Computed values

We ran HSE on the Ca vacancy in ilmenite-type CaSnO3 and found that its double donor level (+2/+1) above E_v is 0.75 eV and its double donor level (+2/+1) below E_c is 4.05 eV.